{"formula": "CsHgTl", "sg": "C2/m", "xc": "r2SCAN meta-GGA", "unit cell volume [Å³]": 488.4, "number of formula units Z": 4}
{"formula": "ZnMgP", "sg": "C2/m", "xc": "PBEsol+D3(BJ)", "unit cell volume [Å³]": 207.5, "number of formula units Z": 4}
{"formula": "FeNa₄Cl₆F", "sg": "F4̄3m", "xc": "r2SCAN+U+rVV10", "unit cell volume [Å³]": 1331, "number of atoms in the cell": 48}
{"formula": "Ru₂LaSi₂", "sg": "I4/mmm", "xc": "PET-OMAD-S (machine-learned potential)", "unit cell volume (Z = 2) [Å³]": 173.8, "volume per atom [Å³]": 17.38}
{"formula": "niobium trialuminide (NbAl₃)", "sg": "I4/mmm", "xc": "revTPSS", "unit cell volume [Å³]": 250.9, "number of atoms in the cell": 16}
{"formula": "Hf4ZnGaN2", "sg": "P-6m2", "xc": "DFT (PBEsol)", "unit cell volume (8 atoms) [Å³]": 121.3}
{"formula": "Ga₂AgPTe₂", "sg": "I4̄m2", "xc": "DFT (PBEsol)", "unit cell volume (Z = 2) [Å³]": 315.3}
{"formula": "6H-zinc sulphide", "xc": "DFT (PBEsol)", "unit cell volume (12 atoms) [Å³]": 230.9}
{"formula": "NaLiCl2", "sg": "P4/mmm", "xc": "PET-OMat-S (machine-learned potential)", "unit cell volume [Å³]": 81.60, "number of atoms in the cell": 4}
{"formula": "Pt₃Fe", "sg": "I4/mmm", "xc": "DFT-LDA", "unit cell volume [Å³]": 111.9, "number of atoms in the cell": 8, "volume per atom [Å³]": 13.99}
{"formula": "anatase hafnia", "xc": "r2SCAN meta-GGA", "unit cell volume (12 atoms) [Å³]": 168.1, "volume per atom [Å³]": 14.01}
{"formula": "In₂Al₂SbTe₃", "sg": "Imm2", "xc": "PET-OMat-S (machine-learned potential)", "unit cell volume [Å³]": 445.0, "number of formula units Z": 2}